Computed values

trigonal CaMg₂Bi₂ (space group P3̄m1, No. 164) was studied in DFT-PBEsol, where its unit cell volume (5 atoms) equals 147.5 Å³.

Zr3FeZn2 (space group P4/mmm) was studied in hybrid DFT (HSE06), where its unit cell volume equals 109.4 Å³ and its number of atoms in the cell equals 6.

Within MACE-MPA-0+D3(BJ) (machine-learned potential), rhombohedral YAlSe₃ (space group R32, No. 155) is found to have a unit cell volume (hexagonal axes) of 720.7 Å³ and a number of atoms in the cell of 30.

tetragonal LaZn₅P (space group P4/mmm, No. 123) was studied in r²SCAN+SOC, where its unit cell volume (7 atoms) equals 140.0 Å³.

Within HSEsol, monoclinic HgTiO₃ (mercury titanate) (space group C2/m, No. 12) is found to have a unit cell volume of 513.2 Å³, a number of formula units Z of 8 and a volume per atom of 12.83 Å³.

Within hybrid DFT (HSE06), orthorhombic Mg₃PbH₂ (space group Cmcm, No. 63) is found to have a unit cell volume of 386.2 Å³ and a number of formula units Z of 4.

tetragonal Sc₄PS₄ (space group I4/m, No. 87) was studied in DFT-PBEsol, where its unit cell volume (Z = 2) equals 343.0 Å³ and its volume per atom equals 19.06 Å³.

monoclinic Mg₂PbSnS₄ (space group P2/m, No. 10) was studied in DFT (r2SCAN), where its unit cell volume (Z = 1) equals 173.6 Å³.

Within DFT-PBEsol, antifluorite dilithium telluride is found to have a unit cell volume of 268.0 Å³, a number of formula units Z of 4 and a volume per atom of 22.33 Å³.

Ba2Zn (space group I4/mmm) was studied in optB86b-vdW, where its unit cell volume (Z = 2) equals 245.7 Å³.

Within DFT-PBEsol, orthorhombic SrCuSi₂ (space group Cmcm, No. 63) is found to have a unit cell volume (Z = 4) of 297.8 Å³ and a volume per atom of 18.61 Å³.

hexagonal Mg₂InB₂ (space group P6₃/mmc, No. 194) was studied in DFT (r2SCAN), where its unit cell volume (Z = 2) equals 144.4 Å³.

monoclinic Mo₂SSe₃ (space group C2/m, No. 12) was studied in r²SCAN+D3(BJ), where its unit cell volume equals 476.8 Å³, its number of formula units Z equals 4 and its volume per atom equals 19.87 Å³.

Within DFT-PBEsol, monoclinic SrC₂ (strontium dicarbide) (space group C2/m, No. 12) is found to have a unit cell volume (Z = 8) of 399.1 Å³.

Within DFT (LDA), trigonal TaWNbP₃ (space group P3m1, No. 156) is found to have a unit cell volume (6 atoms) of 89.40 Å³ and a volume per atom of 14.90 Å³.

Within hybrid DFT (HSE06), KErS2 (space group R-3m) (remark: not the ground state) is found to have a unit cell volume (hexagonal axes) of 307.0 Å³ and a number of formula units Z of 3.